Simulation summary

## ThReI [R-3m]
r2SCAN+rVV10 results
number of electrons in occupied 6d states per Th atom: 2.7
thorium 6d band centre (filled states only, Fermi level at zero): -2.92 eV
number of electrons in occupied 5f states per Th atom: 0.5
thorium 5f band centre (filled states only, Fermi level at zero): -2.24 eV
number of electrons in occupied 5d states per Re atom: 5.9
rhenium 5d band centre (filled states only, Fermi level at zero): -2.90 eV

## Ba4AgSn3O12 [Im-3m]
r²SCAN results
number of electrons in occupied 4d states per Ag atom: 8.9
silver 4d band centre (filled states only, Fermi level at zero): -4.95 eV
number of electrons in occupied 5p states per Ba atom: 5.9
barium 5p band centre (filled states only, Fermi level at zero): -10.74 eV
number of electrons in occupied 5s states per Sn atom: 0.6
tin 5s band centre (filled states only, Fermi level at zero): -7.13 eV